1. tetragonal MgAg2SiTe4 in No. 121, (100) in-plane biaxial strain of -3%, no out-of-plane cell relaxation: HSE06 lowest zone-center optical phonon frequency (negative if imaginary) 24.49 cm⁻¹
2. YMoFe11 in Imm2: r2SCAN with spin–orbit coupling orbital moment of Y for c-axis magnetisation -0.003 μB, orbital magnetic moment of yttrium with spins along the b axis -0.004 μB
3. monoclinic C13H17BCl2N2 in No. 9: HSE06 theoretical E_gap 4.94 eV
4. monoclinic Na3PaHf2S6 in No. 12: r2SCAN atomic volume 20.5 Å3/atom
5. hexagonal K5AuP2 in No. 194, native K interstitial, under the most favorable growth conditions for the defect: r2SCAN+rVV10 with HSE06 band edges formation energy E_f of the defect with charge +1 for a Fermi level at the top of the valence band -0.42 eV, formation energy E_f of the defect with charge 0 for a Fermi level at the top of the valence band 0.76 eV
6. cubic Hg3S2F2 in No. 199: r2SCAN energy offset between the first and second valence bands 0.03 eV
7. Ti6Ir5Cu in Immm: r2SCAN Drude plasma frequency 4.25 eV, r.m.s. Fermi speed 3.36 ×10⁵ m/s, interconnect figure of merit ρλ 10.2 ×10⁻¹⁶ Ω m², lowest free-carrier plasma energy 3.55 eV, Drude plasma energy (maximum over directions) 5.36 eV, ρ_0λ along the best axis 6.69 ×10⁻¹⁶ Ω m²
8. triclinic BaAgHgF6 in No. 1: HSE06 theoretical minimum direct band gap 3.54 eV, theoretical band gap including spin-orbit coupling 3.01 eV
9. Ga0.06Ge0.13Sb0.28Te0.53 glass: r2SCAN+rVV10 (remark: a learned potential made the glass; this method failed its lab check; its conductivities tend to be low) thermal conductivity (Allen-Feldman, 300 K) 0.162 W m-1 K-1, thermal diffusivity (300 K) 0.134 mm²/s
10. MgTiZnGa in Pmmm: r2SCAN elastic tensor component C11 143 GPa, elastic tensor component C12 76.6 GPa, elastic tensor component C13 66.1 GPa, elastic tensor component C22 166 GPa, elastic tensor component C23 27.3 GPa, elastic tensor component C33 166 GPa
11. ZnO(10-10)/Zn2SnO4(101) [spinel (111)]: r2SCAN+rVV10 W_sep 1.86 J/m2, shortest interfacial contact distance 1.86 Å, dipole potential step across the interface 0.599 eV
12. NaAg2TeCl8 in P2/m: r2SCAN+rVV10 formation energy -0.91 eV/atom
13. orthorhombic TiZrCr in No. 74: MACE-MPA-0 (machine-learned potential) G_VRH 36.46 GPa, E_VRH 99.61 GPa, ν_H 0.366, longitudinal acoustic velocity (polycrystalline average) 5.277 km/s, transverse wave speed c_T in a polycrystalline solid 2.427 km/s, Debye temperature derived from elastic moduli 316.1 K
14. hexagonal Ti2RuPtGa2 in No. 187: PBEsol lowest zone-center optical phonon frequency (negative if imaginary) 40.20 cm⁻¹, phonon-limited in-plane resistivity ρ_ab at 300 K 32.35 uOhm cm, ρ_c (phonon-limited, 300 K) 24.16 uOhm cm, electron-phonon mass enhancement parameter λ 0.529, electronic mean free path at T = 300 K 4.192 nm
15. monoclinic PbSi5 in No. 11: r2SCAN-L (remark: doubtful: it includes the strain energy of another functional's geometry) formation energy 0.22 eV/atom
16. TlHoGeCl6 in P312: r2SCAN+rVV10 formation energy -1.77 eV/atom